Calculated properties

Formula  Space group  Method  Electron–phonon mass-enhancement parameter λ  Partial λ of the lowest three phonon branches relative to λ_tot [%]  Tc [K]  Anisotropic Tc [K]  McMillan superconducting critical temperature [K]  Superconducting transition temperature from the Allen–Dynes formula [K]  experiment
tetragonal Ta2Ge  I4/mcm, No. 140  r²SCAN  0.68  41  3.3  3.8  3.5  3.7  Ta2Ge (phase not stated): superconducting temperature 1.6 K